Computed values

Within r2SCAN, V4GaGeN2 in No. 187 is found to have a unit cell volume of 94.56 Å³ and a number of atoms in the cell of 8.
the hafnium zirconium titanium nitride HfZr3TiN5 in No. 8 was studied in PET-MAD-S 1.6 (machine-learned potential), where its unit cell volume (20 atoms) equals 231.6 Å³ and its volume per atom equals 11.58 Å³.
Within r2SCAN, the europium copper selenide Eu3Cu2Se4 in No. 143 is found to have a unit cell volume of 452.2 Å³ and a number of atoms in the cell of 18.
the barium strontium hafnium oxide BaSrHf2O6 in No. 225 was studied in PBEsol, where its unit cell volume (40 atoms) equals 568.6 Å³ and its volume per atom equals 14.22 Å³.
Ni2Cr2Ge2O9 in P-3c1 was studied in r2SCAN+U, where its unit cell volume equals 288.0 Å³ and its number of formula units Z equals 2.
Within r2SCAN+rVV10, Sc2SnTe5 in Cm is found to have a unit cell volume (144 atoms) of 4425 Å³.
NiFe2O4 in Cmc21 was studied in r2SCAN+U, where its unit cell volume (Z = 8) equals 588.6 Å³.
HgZn5S4Se2 in No. 8 was studied in r2SCAN, where its unit cell volume equals 517.2 Å³ and its number of atoms in the cell equals 24.